{"compound": "C2H3KS3", "space_group": "No. 14", "method": "r2SCAN+rVV10", "m_e* [m_0]": 3.40}
{"compound": "MgSiS3", "space_group": "No. 11", "system": "at 300 kelvin", "method": "r2SCAN+rVV10", "wavenumber below which modes carry 50% of the heat in a polycrystal with 100 nm grains [cm-1]": 82, "wavenumber below which modes carry 90% of the heat in a polycrystal with 100 nm grains [cm-1]": 263}
{"compound": "AuCm3O6", "space_group": "P-1", "method": "DFT-r2SCAN", "electron DOS effective mass [m_0]": 3.4, "effective DOS N_c (T = 300 K) [cm^-3]": 1.6e+20, "energy separation to the next conduction band of the same spin [eV]": 0.35, "hole effective mass [m_0]": 4.6, "effective hole mass for density of states calculations [m_0]": 5.2, "valence-band effective DOS at 300 K [cm^-3]": 3e+20}
{"compound": "Zr2Ti2Cu2O", "space_group": "I4/mmm", "system": "species: Al, start: crystal", "method": "DFT-r2SCAN", "remark": "the crystal is unstable", "energy liberated by reaction with solid Al [eV per Al atom]": 1.47}
{"compound": "strontium ruthenium tantalum oxide SrRuTaO6", "space_group": "No. 149", "method": "DFT-r2SCAN", "in-plane (ab) electron effective mass [m_0]": 7.2}
{"compound": "barium lanthanum selenide Ba2La2Se5", "space_group": "No. 64", "method": "r2SCAN+rVV10", "average QTAIM charge of Ba [e]": 1.43, "average QTAIM charge of La [e]": 1.83, "average QTAIM charge of Se [e]": -1.30}
{"compound": "cesium rubidium iridium fluoride CsRbIrF6", "space_group": "No. 149", "method": "DFT-r2SCAN", "Ir–F nearest-neighbor distance [Å]": 1.95, "Rb–F nearest-neighbor distance [Å]": 2.75, "Cs–F nearest-neighbor distance [Å]": 3.03}
{"compound": "K2TiTe2Se", "space_group": "No. 2", "method": "r2SCAN+rVV10", "electron occupation of the 5p subshell per tellurium atom": 4.8, "occupied Te 5p band center relative to the valence band maximum [eV]": -1.10, "electron occupation of the 4p subshell per selenium atom": 4.7, "occupied Se 4p band center relative to the valence band maximum [eV]": -2.49}
{"compound": "niobium manganese silicide NbMnSi", "space_group": "No. 189", "system": "double counting: fixed, bands: r2scan, kelvin: 600", "method": "r2SCAN+DMFT at 600 K with a fixed double counting, paramagnetic", "DMFT-calculated electronic gap of the paramagnet [eV]": 0.0, "largest screened local moment along one axis from paramagnetic DMFT [Bohr magnetons]": 1.03, "largest equal-time local moment along one axis in DMFT [Bohr magnetons]": 2.18}
{"compound": "Rb2GeS3", "space_group": "No. 12", "system": "holes in the valence band", "method": "HSE06 + SOC", "Seebeck coefficient (1e+18 cm⁻³ doping, 300 K) [μV K⁻¹]": 648, "Seebeck coefficient (1e+19 cm⁻³ doping, 300 K) [μV K⁻¹]": 450, "Seebeck coefficient (1e+20 cm⁻³ doping, 300 K) [μV K⁻¹]": 261, "Seebeck coefficient (1e+21 cm⁻³ doping, 300 K) [μV K⁻¹]": 105}
{"compound": "ZrSi2N4", "space_group": "No. 82", "method": "DFT-HSE06", "calculated VBM–CBM gap [eV]": 3.81}
{"compound": "NaPd3Sn2", "space_group": "P6mm", "method": "DFT-r2SCAN", "resistivity × MFP, worst axis [×10⁻¹⁶ Ω m²]": 24.0}
{"compound": "intermetallic Mg4LaGa3", "space_group": "No. 123", "method": "vdW-DF-C09", "V/N [Å3/atom]": 22.4}
{"compound": "pyrite-type MgSe2", "system": "Mg-site vacancy (V_Mg), under the most favorable growth conditions for the defect", "method": "r2SCAN with HSE06 band edges", "energy of formation for net charge -2 with the electron chemical potential at the VBM [eV]": 3.54}
{"compound": "vanadium tungsten silicide V2WSi2", "space_group": "No. 127", "method": "DFT-r2SCAN", "mean Bader atomic volume of vanadium [Å³]": 9.9, "mean Bader atomic volume of tungsten [Å³]": 17.6, "mean Bader atomic volume of silicon [Å³]": 14.7}
{"compound": "Al0.7Zr0.24Si0.06O1.65 glass", "method": "r2SCAN+rVV10", "remark": "a learned potential made the glass; this method failed its lab check; its conductivities tend to be low", "Allen–Feldman (AF) thermal conductivity at T = 300 K [W m-1 K-1]": 1.18, "thermal diffusivity (300 K) [mm²/s]": 0.490}
{"compound": "potassium cadmium telluride K2Cd3Te4", "space_group": "No. 62", "method": "r2SCAN+rVV10", "electron m* (∥ c) [m_0]": 0.18, "effective mass of electrons along the crystallographic a axis [m_0]": 0.19, "effective electron mass in the b direction [m_0]": 0.22}
{"compound": "intermetallic Ti3MoMn2", "space_group": "No. 123", "method": "DFT-r2SCAN", "normalized volume derivative of the magnetic moment, (V/M)(dM/dV)": 1.37, "inverse volume compressibility [GPa]": 102}
{"compound": "CaBi4Si3O13", "space_group": "No. 173", "method": "DFT-r2SCAN", "calculated smallest same-k valence-to-conduction gap with SOC [eV]": 3.38}
{"compound": "Li4GeO4", "space_group": "Cmcm", "method": "DFT-r2SCAN", "Froehlich coupling parameter of the electron polaron": 2.05, "stabilisation energy of the electron polaron [meV]": 179, "electron polaron effective mass [m_0]": 0.87, "Frohlich coupling strength for holes": 4.92, "polaron binding energy for holes [meV]": 449, "average longitudinal optical (LO) phonon energy [meV]": 85}
{"compound": "C16H17ClO2Sn", "space_group": "Cc", "method": "r2SCAN+rVV10", "E_form [eV/atom]": -0.14}
{"compound": "calcium aluminum arsenide Ca3AlAs3", "space_group": "No. 62", "method": "DFT-r2SCAN", "effective electron mass in the b direction [m_0]": 0.16, "effective mass of electrons along the crystallographic a axis [m_0]": 0.71, "electron m* (∥ c) [m_0]": 1.4}
{"compound": "AgInCl4", "space_group": "P-42c", "method": "r2SCAN+rVV10", "basal-plane hole effective mass [m_0]": 3.5, "c-axis hole mass m_h,c [m_0]": 5.9}
{"compound": "LiNb3O8 (lithium triniobate)", "space_group": "No. 14", "method": "r2SCAN+rVV10", "total (electronic + ionic) dielectric constant": 33.3, "experiment": "static permittivity 34 (ceramic, at microwave frequency)"}
{"compound": "sodium cadmium protactinium oxide Na4Cd3PaO8", "space_group": "No. 166", "method": "DFT-r2SCAN", "magnetic moment per atom [μ_B/atom]": 0.06}
{"compound": "TaSi2(10−11) (C40 type)–Pb(001) interface", "method": "r2SCAN+rVV10", "work of separation [J/m²]": 1.42, "effective work of adhesion min(W_sep, 2γ_metal) [J/m²]": 0.93, "equilibrium contact angle [°]": 0, "equilibrium interface separation d_eq [Å]": 1.90}
{"compound": "Co4AlGe3", "space_group": "R3", "method": "DFT-r2SCAN", "electron occupation of the 3d subshell per cobalt atom": 8.0, "band center ε_3d − E_F of occupied Co states [eV]": -2.35, "electron occupation of the 3p subshell per aluminum atom": 2.3, "band center ε_3p − E_F of occupied Al states [eV]": -5.03, "electron occupation of the 4s subshell per germanium atom": 1.4, "band center ε_4s − E_F of occupied Ge states [eV]": -9.72}
{"compound": "calcium lanthanum antimonide CaLa5Sb6", "space_group": "No. 12", "system": "Sb-121 Moessbauer spectrometry", "method": "r2SCAN+rVV10", "average isomer shift relative to InSb [mm/s]": 0.87}
{"compound": "intermetallic Au8Al2Bi", "space_group": "No. 12", "method": "DFT-r2SCAN", "total DOS at the Fermi energy calculated with SOC [per eV per atom]": 0.28}
{"compound": "InTe (indium monotelluride)", "space_group": "No. 225", "system": "(111) face, top layer In, then Te and, on the other side, top layer Te, then In", "method": "r2SCAN+rVV10", "averaged surface energy E_surf [J/m²]": 0.40, "directionally averaged mean tensile surface stress f [N/m]": 1.2}
{"compound": "ordered Mg0.75Zn0.25O", "space_group": "No. 47", "system": "Mg on the Zn site (Mg_Zn), under the most favorable growth conditions for the defect", "method": "r2SCAN with HSE06 band edges", "remark": "Its formation energy is below zero at every Fermi level, so either the crystal takes up this defect in bulk, or a competing phase that would limit it isn't listed", "midgap formation energy [eV]": -0.29}
{"compound": "rhombohedral B6P(01-12) covered by hexagonal Ta4AlC3(0001)", "method": "r2SCAN+rVV10", "shortest interatomic distance across the interface [Å]": 2.35, "interface dipole potential step ΔV [eV]": 0.53}